Formula  Theory  ΔE relative to the WZ phase [meV per atom]
NiAs-type MgSe  RPA@r2SCAN  5.33